DFT results

formula & symmetry & system & theory & remark & result \\
\hline
Y$_2$Zn$_2$TaN$_5$ & #12 & - & DFT (r2SCAN) & - & theoretical least direct gap 1.10 eV \\
YPSe$_3$S & #2 & - & r²SCAN+rVV10 & - & elastic constant (C45) -1.0 GPa; elastic constant (C46) -2.7 GPa; elastic constant (C56) 3.9 GPa \\
Sr$_3$Ca$_3$GeS$_8$ & #166 & - & DFT (PBEsol) & without LO-TO splitting & highest zone-center phonon frequency 275 cm⁻¹ \\
Ca2RhSnO6 & P21/c & at 600 K & DFT (r2SCAN) & - & median free path (heat carriers) 16 nm; median speed (heat carriers) 3.4 km/s; median lifetime (heat carriers) 4.1 ps \\
Hg$_3$Zn$_3$S$_5$Se & #156 & - & Stillinger-Weber (force field) & - & lowest optical phonon at the zone centre (negative if imaginary) 30.75 cm⁻¹ \\
KVHSe2O7 & P21/m & - & r²SCAN+U shifted to the HSE06 gap & - & refractive index at 589 nm (at 33° from c) 1.75; refractive index at 589 nm (along b) 1.88; refractive index at 589 nm (at 40° from a) 1.92 \\
NiCuAl$_2$ & #187 & - & DFT (r2SCAN) & - & formation energy -0.3 eV per atom \\
a-O$_{0.6667}$Te$_{0.3333}$ & - & hydrogen interstitial defect, avg. over sites & hybrid DFT (HSE06) & this method failed its lab check; a learned potential made the glass & transition level above valence band (+1/0) 3.07 eV; transition level below conduction band (+1/0) 0.85 eV; transition level above valence band (0/-1) 1.90 eV; transition level below conduction band (0/-1) 2.02 eV; transition level above valence band (+1/-1) 2.48 eV; transition level below conduction band (+1/-1) 1.44 eV \\